Computed values

Ca2Au3In4 (Pnma) | r2SCAN | color coordinate L* 82 | a* (CIELAB colour) 0.00 | b* coordinate in CIELAB colour space -2 | CIE 1976 a,b chroma 2